Rh5Ga4Ge (P4/mmm, tetragonal) / r²SCAN / L* (CIELAB colour): 75 / color coordinate a*: 1 / b*: 0.00 / C* (CIELAB color): 1
Sc2NiAu (Fm-3m, cubic) / r²SCAN / L* (CIELAB colour): 69 / color coordinate a*: -1 / b*: 3 / C* (CIELAB color): 3
Ta2MoMn (Fm-3m, cubic) / r²SCAN / L* (CIELAB colour): 78 / color coordinate a*: 0.00 / b*: -5 / C* (CIELAB color): 5
La2Cu3Zn5 (P-4m2, tetragonal) / r²SCAN / L* (CIELAB colour): 84 / color coordinate a*: 2 / b*: 5 / C* (CIELAB color): 6